Task: estimate the r²SCAN+rVV10 result for a MnSe(100)/cubic C(100) junction.
Answer: shortest interfacial contact distance 1.99 Å

Q: What does r²SCAN+rVV10 give for a Ni2B(101)/KrF2(101) junction?
A: The shortest interfacial contact distance is 1.92 Å and the interface dipole is -0.85 eV.

Q: What does r²SCAN+rVV10 give for Fm-3m TiN(100) on Fm-3m MgSe(100)?
A: The shortest interfacial contact distance is 2.18 Å and the interface dipole is -0.510 eV.

Task: estimate the r²SCAN+rVV10 result for a ThGe(100)/CaMg2Sb2(10-11) junction.
Answer: shortest interfacial contact distance 2.66 Å and interface dipole 0.42 eV

Task: estimate the r²SCAN+rVV10 result for a MgAl2O4(100)/ZnAl2O4(100) junction, lattice match 2.
Answer: shortest interfacial contact distance 1.91 Å

Q: What does r²SCAN+rVV10 give for an YZn(100)/HgCdTe2(100) [zincblende (110)] junction?
A: The shortest interfacial contact distance is 2.91 Å and the interface dipole is -1.15 eV.

Task: estimate the r²SCAN+rVV10 result for a HfIr3(110)/La2Hf2O7(110) junction.
Answer: shortest interfacial contact distance 2.01 Å and interface dipole 1.11 eV

Task: estimate the r²SCAN+rVV10 result for a PtGe(001)/In6S7(100) junction.
Answer: shortest interfacial contact distance 2.23 Å and interface dipole 0.239 eV

Task: estimate the r²SCAN+rVV10 result for a Co2FeAl(110)/cubic GaN(110) junction.
Answer: shortest interfacial contact distance 1.95 Å and interface dipole 0.26 eV

Q: What does r²SCAN+rVV10 give for P3221 SiO2(01-11) on P213 RuSi(110)?
A: The shortest interfacial contact distance is 1.68 Å.

Q: What does r²SCAN+rVV10 give for an YSe(100)/cubic CdS(100) junction?
A: The shortest interfacial contact distance is 2.83 Å and the interface dipole is -0.98 eV.

Q: What does r²SCAN+rVV10 give for a TmIn3(110)/Sr2B2O5(001) junction?
A: The shortest interfacial contact distance is 2.19 Å and the interface dipole is 2.66 eV.

Task: estimate the r²SCAN+rVV10 result for a Sr3P4(100)/BaSnO3(100) junction.
Answer: shortest interfacial contact distance 2.39 Å

Task: estimate the r²SCAN+rVV10 result for P63/mmc Ti(10-10) on Pnma SrSnO3(010).
Answer: shortest interfacial contact distance 1.88 Å and interface dipole 0.663 eV

Q: What does r²SCAN+rVV10 give for P-31c Ti3O(0001) on F-43m AlSb(111)B?
A: The shortest interfacial contact distance is 2.75 Å and the interface dipole is -0.543 eV.

Q: What does r²SCAN+rVV10 give for a Pt(111)/AlGaN2(110) [wurtzite (10-10)] junction, lattice match 2?
A: The shortest interfacial contact distance is 2.11 Å and the interface dipole is 0.986 eV.